r2SCAN meta-GGA gives Zr₃GeSi (space group No. 65) a B0 of 134 GPa.
r2SCAN meta-GGA gives PuOs2 (space group Fd-3m) an interband contribution to ε2 at 3 eV of 19 and an interband contribution to ε2 at 5 eV of 11.
r2SCAN meta-GGA gives V₈Au (space group No. 139) a B0 of 198 GPa.
r2SCAN meta-GGA gives Ca3Ag3As2Sb (space group P-62m) a B0 of 64 GPa.
r2SCAN meta-GGA gives Ti₁₃S₂₄ (space group No. 2) a density of electronic states at εF of 0.40 per eV per atom.
r2SCAN meta-GGA gives HoAgSe₂ (space group No. 19) an Ag 4d electron count per atom (filled states) of 9.8, an occupied Ag 4d band centre relative to the VBM of -3.59 eV, a Ho 5d electron count per atom (filled states) of 1.8, a Se 4p electron count per atom (filled states) of 4.8 and an occupied Se 4p band centre relative to the VBM of -2.71 eV.
r2SCAN meta-GGA gives Sr₂NbWN₅ (space group No. 36) a strontium phonon band centre of 137 cm⁻¹, a niobium phonon band centre of 226 cm⁻¹, a tungsten phonon band centre of 193 cm⁻¹ and a nitrogen phonon band centre of 500 cm⁻¹.
r2SCAN with HSE06 band edges gives a Ge_{P} center in CaGa₂P₂ (space group No. 194) (Δμ at the growth limit of lowest defect ΔHf) an E_form at the VBM (q = 0) of 0.23 eV and an E_form at the VBM (q = -1) of 0.24 eV.